Rh2TbLiP2 (P-3m1)
functional: DFT (r2SCAN)
average screening contribution to the Rh 3d5/2 shift: 0.28 eV